orthorhombic GeSSb (Pnna) was studied in r2SCAN+rVV10, where its monolayer electron affinity equals 3.61 eV, its vertical distance between the top and bottom atoms of a layer equals 3.55 angstrom, its basal spacing of the crystal equals 6.29 angstrom and its minimum interlayer atom–atom distance equals 3.71 angstrom.
Within r2SCAN+rVV10, Pt2SnSe6 (C2/m) is found to have a monolayer electron affinity of 4.51 eV, a vertical distance between the top and bottom atoms of a layer of 3.02 angstrom, a basal spacing of the crystal of 5.83 angstrom and a minimum interlayer atom–atom distance of 3.65 angstrom.